Computed values

TiRhCu2Ni2 (space group Imm2) was studied in PET-OMat-S (machine-learned potential), where its ΔEf equals -0.21 eV per atom. AgScSeS (space group R3m) was studied in DFT-r2SCAN, where its maximum e31,f of a clamped film equals 0.61 C/m² and its maximum thin-film energy harvesting figure of merit equals 2.1 GPa.